DFT results

## francium potassium gallium chloride (Fr2KGaCl6) (space group Fm-3m, cubic)
HSE06+BSE results
lowest direct exciton binding energy: 1.333 eV
energy of the first bright exciton: 4.023 eV
onset energy of strong light absorption (abs. coeff. 10/μm): 3.897 eV
optical reflectivity at a wavelength of 589 nm: 8.498 %
refractive index n (λ = 589 nm): 1.823

## B1 S3 Tb1 (space group Pna2_1, orthorhombic)
r2SCAN results
NLO coefficient d_powder: 12.0 pm/V
maximum second-order NLO coefficient d for co-polarized fundamental and SH waves: 17.8 pm/V
nonlinear optical Miller delta δM: 0.083 pm/V

## Cd3SSe2 (space group P31m)
PBEsol results
theoretical largest eigenvalue gap in the neighborhood of the Fermi level: 0.640 eV
theoretical HOMO-LUMO gap: 0.640 eV

## rubidium bismuth chloride (RbBiCl4) (space group C2/c, monoclinic)
r²SCAN shifted to the HSE06 gap + spin-orbit coupling results
589 nm refractive index for polarization 32° off the c-axis: 1.91
RI at 589 nm (vibration direction 44° from a): 1.97
refractive index along the b axis at 589 nm: 1.98

## Fe6NiRh (space group Cmmm)
r2SCAN results
m(Ni): 1.10 μ_B
m(Rh): 0.99 μ_B

## As2 Te1 (space group P-3m1, trigonal)
r²SCAN+rVV10 results
4s-projected local density of states at the Fermi level per eV per arsenic atom: 0.008
4p-projected local density of states at the Fermi level per eV per arsenic atom: 0.052
5s-projected local density of states at the Fermi level per eV per tellurium atom: 0.008
5p-projected local density of states at the Fermi level per eV per tellurium atom: 0.031

## barium actinium molybdenum oxide (Ba2AcMoO6) (space group P2_1/c, monoclinic)
r²SCAN+U results
E_hull: 51 meV atom⁻¹
density: 6.95 g/cm³
spin-orbit-corrected formation energy per atom: -2.937 eV per atom

## cesium hexafluoroiodate(V) (space group R-3, rhombohedral), (11-20) surface plane, slab thickness = 4.1 Å
HISS results
E_vac − E_VBM: 8.65 eV

## thallium lanthanum plutonium telluride (Tl3La2PuTe6) (space group C2/m, monoclinic)
r²SCAN+rVV10 results
atomic volume: 36.7 A^3/atom

## Ta3SBr7 (space group Cm), at 300 K
r²SCAN+rVV10 results
third-order force as a percentage of the second-order force for classical thermal displacements: 15
four-phonon percentage of the total scattering rate of heat-carrying phonons: 4
percentage of κ_lat carried by phonon coherences: 1

## spinel cadmium manganite
r²SCAN+U results
elastic tensor component C11: 241 GPa
elastic tensor component C12: 67.0 GPa
elastic tensor component C13: 105 GPa
elastic tensor component C33: 160 GPa
elastic tensor component C44: 48.3 GPa
elastic tensor component C66: 13.1 GPa

## Br4 K2 O2 Os1 (space group I4/mmm, tetragonal), 189Os nuclear gamma resonance (NGR) spectrum
r²SCAN+rVV10 results
osmium isomer shift δIS (rel. to Ir-189 source): -0.47 mm/s

## C1 P1 Sb2 Ta4 (space group P-3m1, trigonal)
r2SCAN results
N(E) within ~0.2 eV of EF: 0.453 states/eV per atom

## NbRh3Ga2 (space group P4/mmm)
r2SCAN results
Ga 4p electron count per atom (filled states): 2.1
occupied Ga 4p band centre relative to EF: -4.46 eV

## uranium manganese carbide (U2MnC3) (space group Immm, orthorhombic)
r2SCAN results
formation energy: -0.26 eV per atom

## CaLaCrTiO6 (space group Pc), at 600 K
r²SCAN+U results
median MFP of heat-carrying phonons: 30 nm
median group velocity of heat-carrying phonons: 3.8 km s⁻¹
median lifetime of heat-carrying phonons: 5.4 ps